Calculated properties

| formula | symmetry | theory | remark | result |
|---|---|---|---|---|
| NbSb2(001) [C2/m]/Bi2O2Se(112) [I4/mmm] stack | - | r²SCAN+rVV10 | this method failed a lab check: work of separation | interface separation energy 2.10 J m-2 |
| VCr3Pd12 | P4/mmm | r2SCAN meta-GGA | - | shortest Pd–Pd bond length 2.72 Å; shortest V–Pd bond length 2.72 Å; shortest Cr–Pd bond length 2.75 Å |